Calculated properties

## Ta2Nb3Mo3 in Immm
DFT (r2SCAN) results
elastic constant C44: 98.9 GPa
elastic constant C55: 71.5 GPa
elastic constant C66: 29.7 GPa

## BiLaO2Se in P2_1/m
DFT (r2SCAN) results
elastic constant C44: 39.4 GPa
elastic constant C55: 29.8 GPa
elastic constant C66: 2.7 GPa
elastic constant C15: 7.8 GPa
elastic constant C25: -10.7 GPa
elastic constant C35: -7.8 GPa

## Cl3MnTl in Pnma
r2SCAN+U+rVV10 results
elastic constant C44: 14.7 GPa
elastic constant C55: 12.5 GPa
elastic constant C66: 20.1 GPa

## BaOSZn in Cmcm
DFT (r2SCAN) results
elastic constant C44: 30.3 GPa
elastic constant C55: 31.5 GPa
elastic constant C66: 52.9 GPa

## C38H32As2 in C2
r2SCAN+rVV10 results
elastic constant C44: 3.2 GPa
elastic constant C55: 1.2 GPa
elastic constant C66: 6.2 GPa
elastic constant C15: 0.8 GPa
elastic constant C25: 0.7 GPa
elastic constant C35: 0.5 GPa

## LaPd2Al3 in P6/mmm
DFT (r2SCAN) results
elastic constant C11: 179 GPa
elastic constant C12: 70.2 GPa
elastic constant C13: 77.6 GPa
elastic constant C33: 213 GPa
elastic constant C44: 57.2 GPa

## melilite-type Ba2MnO7Si2
r2SCAN+U and HSE06 results
elastic constant C11: 139 GPa
elastic constant C12: 74.8 GPa
elastic constant C13: 61.2 GPa
elastic constant C33: 125 GPa
elastic constant C44: 39.9 GPa
elastic constant C66: 42.8 GPa

## AgBiTe2 in R-3m
r2SCAN+rVV10 results
elastic constant C11: 87.5 GPa
elastic constant C12: 38.7 GPa
elastic constant C13: 44.8 GPa
elastic constant C33: 74.1 GPa
elastic constant C44: 23.7 GPa
elastic constant C14: 7.5 GPa